First-principles data

r2SCAN with HSE06's shift gives amorphous Ge14Te46Se40 (remark: a learned potential made the glass; this method failed a lab check: Tauc gap, between like materials) a calculated Tauc-plot optical bandgap of 0.800 eV.

r2SCAN with HSE06's shift gives Si0.65B0.25Mg0.1O0.562N0.809 glass (remark: a learned potential made the glass) a calculated Tauc-plot optical bandgap of 4.931 eV and a real part of the refractive index at 633 nm of 1.804.

r2SCAN with HSE06's shift gives (TiO2)0.8(SiO2)0.15(BaO)0.05 glass (remark: a learned potential made the glass) a calculated Tauc-plot optical bandgap of 4.030 eV and a real part of the refractive index at 633 nm of 2.246.

r2SCAN with HSE06's shift gives Ge6Sb11Te10Se73 glass (remark: a learned potential made the glass; this method failed a lab check: Tauc gap, between like materials) a calculated Tauc-plot optical bandgap of 1.169 eV.

r2SCAN with HSE06's shift predicts that (HfO2)0.6(TiO2)0.26(ZrO2)0.14 glass (remark: a learned potential made the glass) has a calculated Tauc-plot optical bandgap of 4.411 eV and a real part of the refractive index at 633 nm of 2.153.

r2SCAN with HSE06's shift gives (SiO2)0.701(Al2O3)0.169(K2O)0.13 glass (remark: a learned potential made the glass) a calculated Tauc-plot optical bandgap of 6.356 eV and a real part of the refractive index at 633 nm of 1.485.

r2SCAN with HSE06's shift predicts that Ge38As23Te39 glass (remark: a learned potential made the glass; this method failed a lab check: Tauc gap, between like materials) has a calculated Tauc-plot optical bandgap of 0.457 eV.

r2SCAN with HSE06's shift gives (Nb2O5)0.504(HfO2)0.496 glass (remark: a learned potential made the glass) a calculated Tauc-plot optical bandgap of 4.247 eV and a real part of the refractive index at 633 nm of 2.176.

r2SCAN with HSE06's shift gives (SiO2)0.573(SrO)0.303(B2O3)0.124 glass (remark: a learned potential made the glass) a calculated Tauc-plot optical bandgap of 6.580 eV and a real part of the refractive index at 633 nm of 1.555.

r2SCAN with HSE06's shift predicts that (HfO2)0.775(Y2O3)0.096(SiO2)0.101(Al2O3)0.028 glass (remark: a learned potential made the glass) has a calculated Tauc-plot optical bandgap of 5.618 eV and a real part of the refractive index at 633 nm of 2.017.

r2SCAN with HSE06's shift gives Hf0.69Al0.26Si0.05O1.138N0.488 glass (remark: a learned potential made the glass) a calculated Tauc-plot optical bandgap of 4.078 eV and a real part of the refractive index at 633 nm of 2.177.

r2SCAN with HSE06's shift gives (Ta2O5)0.704(La2O3)0.148(TiO2)0.148 glass (remark: a learned potential made the glass) a calculated Tauc-plot optical bandgap of 4.608 eV and a real part of the refractive index at 633 nm of 2.078.